DFT results

At the linear response in r2SCAN level, tetragonal BaNi2P2 (space group I4/mmm, #139) shows an EPC constant λ calculated with r2SCAN of 0.65.